First-principles data

[r2SCAN+rVV10] NiPt3O8 (R-3m): bulk modulus B = 90 GPa
[r2SCAN+rVV10] Ba2Ca2BiSbO (I4mm): bulk modulus B = 44 GPa
[r²SCAN] WCrB2 (I41md): bulk modulus B = 285 GPa
[r2SCAN+U] Mg7Mo2O10 (C2): bulk modulus B = 138 GPa